First-principles data

According to r²SCAN, Y₄Fe₄Ga [C2/m, #12] has a magnetic moment of 0.00 μB/formula unit.